## Ni5GaP2 (Immm)
r2SCAN results
energy above hull: 59 meV/atom
cohesive energy: 4.55 eV/atom
states at Fermi level: 0.55 per eV per atom
unenhanced Sommerfeld coefficient: 10.48 mJ/(mol K²)
density: 7.49 g/cm³

## half-Heusler HfRhBi
r2SCAN results
isochoric heat capacity (50 K): 28.2 J/(mol K)
isochoric heat capacity (100 K): 54.9 J/(mol K)
isochoric heat capacity (200 K): 69.0 J/(mol K)
isochoric heat capacity (298 K): 72.0 J/(mol K)
isochoric heat capacity (600 K): 74.1 J/(mol K)
isochoric heat capacity (1000 K): 74.7 J/(mol K)

## Mn<sub>3</sub>O<sub>4</sub> (I4<sub>1</sub>/amd, No. 141)
r²SCAN+U results
isochoric heat capacity (50 K): 15.4 J/(mol K)
isochoric heat capacity (100 K): 50.4 J/(mol K)
isochoric heat capacity (200 K): 105.7 J/(mol K)
isochoric heat capacity (298 K): 134.4 J/(mol K)
isochoric heat capacity (600 K): 162.4 J/(mol K)
isochoric heat capacity (1000 K): 170.1 J/(mol K)
expt.: heat capacity 139.7 J/(mol K) (hausmannite, 298 K)

## Sr6Bi2PSe (P21/c)
r²SCAN+rVV10 results
energy above hull: 88 meV/atom
cohesive energy: 3.62 eV/atom
states at Fermi level: 0.27 per eV per atom
unenhanced Sommerfeld coefficient: 6.3 mJ/(mol K²)
density: 4.74 g/cm³
formation energy with spin-orbit coupling: -1.310 eV/atom

## Y<sub>2</sub>Au<sub>4</sub>Al<sub>3</sub> (Cmce, No. 64)
r2SCAN results
energy above hull: 45 meV/atom
cohesive energy: 4.40 eV/atom
states at Fermi level: 0.34 per eV per atom
unenhanced Sommerfeld coefficient: 7.20 mJ/(mol K²)
density: 10.08 g/cm³
formation energy with spin-orbit coupling: -0.795 eV/atom

## TiVN2 (R-3m), +1.2% uniaxial strain along [11-20]
PBEsol+DMFT results
electronic heat capacity coefficient γ: 8.872 mJ/(mol K²)

## SrMg<sub>2</sub>Ge (Cmcm, No. 63)
PET-MAD, harmonic, at constant volume, on a structure that the potential relaxed and DFT didn't results
harmonic heat capacity at 298 K by a learned potential: 94.4 J/(mol K)

## Tl<sub>3</sub>AgU<sub>2</sub>Se<sub>6</sub> (C2/m, No. 12)
r²SCAN+rVV10 results
energy above hull: 26 meV/atom
cohesive energy: 4.18 eV/atom
states at Fermi level: 0.17 per eV per atom
unenhanced Sommerfeld coefficient: 4.8 mJ/(mol K²)
density: 8.17 g/cm³
formation energy with spin-orbit coupling: -0.954 eV/atom

## ZrTiGe(001) surface (I4/mmm, No. 139), 7.4 Å film
PBEsol+DMFT results
electronic heat capacity coefficient γ: 9.552 mJ/(mol K²)

## MgCu<sub>2</sub>As<sub>2</sub> (I4/mmm, No. 139)
r2SCAN results
energy above hull: 198 meV/atom
cohesive energy: 3.13 eV/atom
states at Fermi level: 0.35 per eV per atom
unenhanced Sommerfeld coefficient: 4.15 mJ/(mol K²)
density: 5.94 g/cm³

## Ca<sub>3</sub>Si<sub>4</sub> (Immm, No. 71)
r2SCAN results
energy above hull: 26 meV/atom
cohesive energy: 4.07 eV/atom
states at Fermi level: 0.47 per eV per atom
unenhanced Sommerfeld coefficient: 7.70 mJ/(mol K²)
density: 2.47 g/cm³

## B<sub>2</sub>AsSb (P-4m2, No. 115)
r2SCAN results
lowest optical phonon at the zone centre (negative if imaginary): 161.2 cm⁻¹
mean linear thermal expansion coefficient at 300 K: 4.619 10⁻⁶/K
thermal expansion coefficient across the c axis at 300 K: 4.750 10⁻⁶/K
thermal expansion coefficient along the c axis at 300 K: 4.357 10⁻⁶/K
mean Grüneisen parameter at 300 K: 0.879
heat capacity at constant pressure at 300 K: 72.28 J/(mol K)

## ZrTiSi<sub>4</sub> (Pmma, No. 51)
PBEsol+DMFT results
electronic heat capacity coefficient γ: 3.618 mJ/(mol K²)

## Hf6Sn2C (Fm-3m)
r2SCAN results
energy above hull: 93 meV/atom
cohesive energy: 6.25 eV/atom
states at Fermi level: 0.11 per eV per atom
unenhanced Sommerfeld coefficient: 2.34 mJ/(mol K²)
density: 12.39 g/cm³
formation energy with spin-orbit coupling: -0.437 eV/atom

## Ta<sub>2</sub>Sn (I4/mmm, No. 139)
r2SCAN results
entropy at 298.15 K: 110.97 J/(mol K)

## LaTa<sub>2</sub>Ni<sub>9</sub> (R-3m, No. 166)
r2SCAN results
energy above hull: 104 meV/atom
cohesive energy: 5.35 eV/atom
states at Fermi level: 0.68 per eV per atom
unenhanced Sommerfeld coefficient: 19.2 mJ/(mol K²)
density: 10.84 g/cm³
formation energy with spin-orbit coupling: -0.214 eV/atom

## MnRuAs<sub>4</sub> (P2/m, No. 10)
r2SCAN results
energy above hull: 44 meV/atom
cohesive energy: 3.83 eV/atom
states at Fermi level: 0.42 per eV per atom
unenhanced Sommerfeld coefficient: 5.88 mJ/(mol K²)
density: 7.33 g/cm³

## ZnTi<sub>2</sub>N<sub>3</sub> (R3m, No. 160)
r²SCAN, harmonic results
ratio of the lowest phonon gap's upper edge to its lower (1 if there is no gap) by r2SCAN: 1.09
zero-point energy by r2SCAN: 66.4 meV per atom
vibrational entropy at 298 K by r2SCAN: 114.0 J/(mol K)

## InO (I4/mmm, No. 139)
first-order quasi-harmonic phonons in HSE06 (with r²SCAN's k-mesh correction) results
mean linear thermal expansion at 300 K by HSE06: 6.9 10⁻⁶/K
mean linear thermal expansion from 300 to 1000 K by HSE06: 8.1 10⁻⁶/K
mean Grüneisen parameter at 300 K by HSE06: 1.04
thermal pressure coefficient at 300 K by HSE06: 1.97 MPa/K
Reuss bulk modulus at 300 K by HSE06: 94.3 GPa
heat capacity at constant pressure at 300 K by HSE06: 42.0 J/(mol K)

## LaMgPd4Sn2 (R-3m)
r2SCAN results
energy above hull: 41 meV/atom
cohesive energy: 4.32 eV/atom
states at Fermi level: 0.50 per eV per atom
unenhanced Sommerfeld coefficient: 9.44 mJ/(mol K²)
density: 8.73 g/cm³
formation energy with spin-orbit coupling: -0.747 eV/atom

## SmZn<sub>12</sub> (I4/mmm, No. 139)
r2SCAN results
vibrational entropy (50 K): 61 J/(mol K)
vibrational entropy (100 K): 188 J/(mol K)
vibrational entropy (200 K): 377 J/(mol K)
vibrational entropy (298 K): 499 J/(mol K)
vibrational entropy (600 K): 722 J/(mol K)
vibrational entropy (1000 K): 887 J/(mol K)

## V<sub>2</sub>Pt<sub>3</sub> (Immm, No. 71), at 6 GPa
PBEsol+DMFT results
electronic heat capacity coefficient γ: 12.985 mJ/(mol K²)

## Mo<sub>2</sub>RhCu (Pmmm, No. 47)
PBEsol results
lowest optical phonon at the zone centre (negative if imaginary): 117.7 cm⁻¹
mean linear thermal expansion coefficient at 300 K: 7.804 10⁻⁶/K
mean Grüneisen parameter at 300 K: 2.125
heat capacity at constant pressure at 300 K: 97.04 J/(mol K)
entropy at 298.15 K: 125.48 J/(mol K)

## Ca<sub>3</sub>SnSe<sub>4</sub> (P4/mmm, No. 123)
r²SCAN+rVV10 results
isochoric heat capacity (50 K): 75.2 J/(mol K)
isochoric heat capacity (100 K): 144.8 J/(mol K)
isochoric heat capacity (200 K): 183.2 J/(mol K)
isochoric heat capacity (298 K): 192.0 J/(mol K)
isochoric heat capacity (600 K): 197.6 J/(mol K)
isochoric heat capacity (1000 K): 199.2 J/(mol K)